[r²SCAN+rVV10] Hf₇PtBa₄Ra₄O₂₄ in P4̄3m: magnetic moment = 0.00 μB/formula unit
[revTPSS] Cu₃SrGe₄O₁₂ in Im3̄: total magnetic moment = 3.0 μB/formula unit
[r²SCAN+rVV10] Al₂CaSe₄ in I422: magnetic moment = 0.00 μB per formula unit
[revTPSS] YReN2 in Pnma: net magnetic moment = 0.00 μB per formula unit
[r²SCAN+rVV10] ZrLa₃Sb₅ in P6₃/mcm: net moment per formula unit = 0.00 μB
[vdW-DF3-opt2] NbTaS₄ in Pm: total spin moment = 0.00 μB/formula unit
[PBEsol] Al₄ZnFeMn₉B₁₀ in Amm2: M_tot = 0.00 μB per formula unit
[PBEsol] Mo₄TaCo in Cmmm (remark: another spin order may be lower): magnetic moment = 1.78 μB per formula unit